Calculated properties

In the lab, LiYF4 (I41/a) shows a heat capacity of 136 J/(mol K) (scheelite). scheelite lithium yttrium tetrafluoride (LiYF4) was studied in DFT (r2SCAN), where its heat capacity Cv at 50 K equals 16.8 J/(mol K), its heat capacity Cv at 100 K equals 52.2 J/(mol K), its heat capacity Cv at 200 K equals 103.8 J/(mol K), its heat capacity Cv at 298 K equals 124.8 J/(mol K), its heat capacity Cv at 600 K equals 142.8 J/(mol K) and its heat capacity Cv at 1000 K equals 147.0 J/(mol K).
SrCaAl2Si2N6 (P1, no. 1) was studied in DFT (r2SCAN), where its heat capacity Cv at 50 K equals 19 J/(mol K), its heat capacity Cv at 100 K equals 62 J/(mol K), its heat capacity Cv at 200 K equals 140 J/(mol K), its heat capacity Cv at 298 K equals 194 J/(mol K), its heat capacity Cv at 600 K equals 262 J/(mol K) and its heat capacity Cv at 1000 K equals 284 J/(mol K).
Ba4O3F2 (C2/m) was studied in DFT (r2SCAN), where its heat capacity Cv at 50 K equals 71.1 J/(mol K), its heat capacity Cv at 100 K equals 140.4 J/(mol K), its heat capacity Cv at 200 K equals 193.5 J/(mol K), its heat capacity Cv at 298 K equals 208.8 J/(mol K), its heat capacity Cv at 600 K equals 220.5 J/(mol K) and its heat capacity Cv at 1000 K equals 223.2 J/(mol K).
Within DFT (r2SCAN), Rb2Ti(IO3)6 (R-3, no. 148) is found to have a heat capacity Cv at 50 K of 148 J/(mol K), a heat capacity Cv at 100 K of 286 J/(mol K), a heat capacity Cv at 200 K of 443 J/(mol K), a heat capacity Cv at 298 K of 526 J/(mol K), a heat capacity Cv at 600 K of 624 J/(mol K) and a heat capacity Cv at 1000 K of 653 J/(mol K).
BaH2TeO2F4 (Pmn2_1, no. 31) was studied in DFT (r2SCAN), where its heat capacity Cv at 50 K equals 49 J/(mol K), its heat capacity Cv at 100 K equals 99 J/(mol K), its heat capacity Cv at 200 K equals 156 J/(mol K), its heat capacity Cv at 298 K equals 184 J/(mol K), its heat capacity Cv at 600 K equals 216 J/(mol K) and its heat capacity Cv at 1000 K equals 229 J/(mol K).
Within r2SCAN+U, BiMnO(PO4) (P-1) is found to have a heat capacity Cv at 50 K of 29.6 J/(mol K), a heat capacity Cv at 100 K of 68.0 J/(mol K), a heat capacity Cv at 200 K of 116.0 J/(mol K), a heat capacity Cv at 298 K of 143.2 J/(mol K), a heat capacity Cv at 600 K of 178.4 J/(mol K) and a heat capacity Cv at 1000 K of 191.2 J/(mol K).
InTeI (P21/c) was studied in r2SCAN+rVV10, where its heat capacity Cv at 50 K equals 43.5 J/(mol K), its heat capacity Cv at 100 K equals 61.8 J/(mol K), its heat capacity Cv at 200 K equals 71.1 J/(mol K), its heat capacity Cv at 298 K equals 72.9 J/(mol K), its heat capacity Cv at 600 K equals 74.4 J/(mol K) and its heat capacity Cv at 1000 K equals 74.7 J/(mol K).
Hf6N (P-31m, no. 162) was studied in DFT (r2SCAN), where its heat capacity Cv at 50 K equals 65.1 J/(mol K), its heat capacity Cv at 100 K equals 119.0 J/(mol K), its heat capacity Cv at 200 K equals 150.5 J/(mol K), its heat capacity Cv at 298 K equals 161.7 J/(mol K), its heat capacity Cv at 600 K equals 170.8 J/(mol K) and its heat capacity Cv at 1000 K equals 172.9 J/(mol K).
Within r2SCAN+rVV10, K2Mg3Cl8 (C2/m) is found to have a heat capacity Cv at 50 K of 91 J/(mol K), a heat capacity Cv at 100 K of 199 J/(mol K), a heat capacity Cv at 200 K of 280 J/(mol K), a heat capacity Cv at 298 K of 303 J/(mol K), a heat capacity Cv at 600 K of 318 J/(mol K) and a heat capacity Cv at 1000 K of 322 J/(mol K).
MgHgS2 (Pmc2_1, no. 26) was studied in DFT (r2SCAN), where its heat capacity Cv at 50 K equals 30.8 J/(mol K), its heat capacity Cv at 100 K equals 54.8 J/(mol K), its heat capacity Cv at 200 K equals 81.6 J/(mol K), its heat capacity Cv at 298 K equals 90.8 J/(mol K), its heat capacity Cv at 600 K equals 97.2 J/(mol K) and its heat capacity Cv at 1000 K equals 98.8 J/(mol K).
Within DFT (r2SCAN), indium(II) oxide (InO) (I4/mmm, no. 139) is found to have a heat capacity Cv at 50 K of 9.6 J/(mol K), a heat capacity Cv at 100 K of 20.8 J/(mol K), a heat capacity Cv at 200 K of 35.2 J/(mol K), a heat capacity Cv at 298 K of 41.6 J/(mol K), a heat capacity Cv at 600 K of 47.6 J/(mol K) and a heat capacity Cv at 1000 K of 49.0 J/(mol K).
Ba2GeTe2Se2 (P2_1/m, no. 11) was studied in r2SCAN+rVV10, where its heat capacity Cv at 50 K equals 93.8 J/(mol K), its heat capacity Cv at 100 K equals 138.6 J/(mol K), its heat capacity Cv at 200 K equals 163.1 J/(mol K), its heat capacity Cv at 298 K equals 168.7 J/(mol K), its heat capacity Cv at 600 K equals 172.9 J/(mol K) and its heat capacity Cv at 1000 K equals 174.3 J/(mol K).